First-principles data

CeYCl3 [C2/m] | r2SCAN+U | Y–Cl nearest-neighbor distance: 2.76 Å | Ce–Cl nearest-neighbor distance: 2.82 Å
stannite copper cadmium tin selenide, Mg replacing Cu (Mg_Cu) | r2SCAN with HSE06 band edges (remark: further charges may be stable) | (+1/0) thermodynamic transition level above the valence band edge: 0.60 eV | (+1/0) thermodynamic transition level below the conduction band edge: 0.00 eV